DFT results

## Cu₆Sn₅(001)/silicon(100) stack
r2SCAN+rVV10 results
shortest distance across: 2.32 Å
interface dipole: -0.326 eV

## Hg₂GeO₄ (Fddd)
r²SCAN results
bulk modulus: 69 GPa

## Zr3Ti2Si3 (P63/mcm), (10-11) surface
r²SCAN results
work function: 3.4 eV

## LaHfGe₃ (P6₃/mmc)
r²SCAN results
nearest neighbours (Ge–Ge): 2.53 Å
nearest neighbours (Hf–Ge): 2.72 Å
nearest neighbours (La–Ge): 3.23 Å

## CaRh₃As₂ (C2/m), neutral Ca monovacancy
r²SCAN results
change of the net moment by a vacancy: 0.00 μB

## Bi₂O₂(TeO₃) (Aem2)
r2SCAN+rVV10 results
mean electron mass: 0.84 m_e

## SnPb5Se6 (P-31m)
r2SCAN+rVV10 results
volume: 29 Å³/atom

## Al₃InN₄ (P-43m)
PBEsol results
mean electronic relative permittivity: 5.358
long-wavelength refractive index (mean over directions): 2.315
birefringence (extraordinary less ordinary index): 0.000